First-principles data

crystal & symmetry & method & result \\
\hline
CuSnAsSe$_{3}$ & P2$_{1}$/m & DFT-r2SCAN & mean Bader charge (Cu) 0.35 e; mean Bader charge (Sn) 0.92 e; mean Bader charge (As) 0.60 e; mean Bader charge (Se) -0.62 e \\
CuFeRhS$_{4}$ & P4$_{1}$22 & DFT-r2SCAN & mean Bader charge (Cu) 0.60 e; mean Bader charge (Fe) 1.09 e; mean Bader charge (Rh) 0.63 e; mean Bader charge (S) -0.58 e \\
Gd$_{3}$TaO$_{7}$ & C222$_{1}$ & DFT-r2SCAN & mean Bader charge (Gd) 2.17 e; mean Bader charge (Ta) 3.03 e; mean Bader charge (O) -1.37 e \\
Fr3BeH5 & I4/mcm & DFT-r2SCAN & mean Bader charge (Fr) 0.79 e; mean Bader charge (Be) 1.61 e; mean Bader charge (H) -0.80 e \\
In$_{5}$GaBr$_{6}$ & C2/m & r2SCAN+rVV10 & mean Bader charge (In) 0.70 e; mean Bader charge (Ga) 0.65 e; mean Bader charge (Br) -0.69 e \\
Na3SnSi3O9F & C2/m & DFT-r2SCAN & mean Bader charge (Na) 0.89 e; mean Bader charge (Sn) 2.69 e; mean Bader charge (Si) 3.33 e; mean Bader charge (O) -1.61 e; mean Bader charge (F) -0.89 e \\
Ca3LaGa4 & P4/mmm & DFT-r2SCAN & mean Bader charge (Ca) 1.31 e; mean Bader charge (La) 1.22 e; mean Bader charge (Ga) -1.29 e \\
HfTi$_{2}$Ni$_{3}$PdAs$_{4}$ & Pm & DFT-r2SCAN & mean Bader charge (Hf) 1.70 e; mean Bader charge (Ti) 1.45 e; mean Bader charge (Ni) -0.17 e; mean Bader charge (Pd) -0.55 e; mean Bader charge (As) -0.89 e \\
Ca$_{2}$InMoO$_{6}$ & P2$_{1}$/c & r2SCAN+U & mean Bader charge (Ca) 1.60 e; mean Bader charge (In) 1.96 e; mean Bader charge (Mo) 2.66 e; mean Bader charge (O) -1.31 e \\
MnPdAs$_{2}$ & Pmn2$_{1}$ & DFT-r2SCAN & mean Bader charge (Mn) 0.92 e; mean Bader charge (Pd) -0.13 e; mean Bader charge (As) -0.39 e \\
EuPdCd & Pnma & DFT-r2SCAN & mean Bader charge (Eu) 1.27 e; mean Bader charge (Pd) -1.12 e; mean Bader charge (Cd) -0.14 e \\
Co$_{2}$O(AsO$_{4}$) & Pnnm & r2SCAN+U & mean Bader charge (Co) 1.53 e; mean Bader charge (As) 2.83 e; mean Bader charge (O) -1.18 e \\
RuIr$_{3}$ & I4/mmm & DFT-r2SCAN & mean Bader charge (Ru) 0.35 e; mean Bader charge (Ir) -0.12 e \\
YCoGa5 & P4/mmm & DFT-r2SCAN & mean Bader charge (Y) 1.49 e; mean Bader charge (Co) -0.57 e; mean Bader charge (Ga) -0.18 e \\
KNaEuNbO$_{5}$ & P4/nmm & DFT-r2SCAN & mean Bader charge (K) 0.85 e; mean Bader charge (Na) 0.87 e; mean Bader charge (Eu) 2.10 e; mean Bader charge (Nb) 2.70 e; mean Bader charge (O) -1.31 e \\
gamma-YDS & - & DFT-r2SCAN & mean Bader charge (Y) 2.31 e; mean Bader charge (Si) 3.33 e; mean Bader charge (O) -1.61 e \\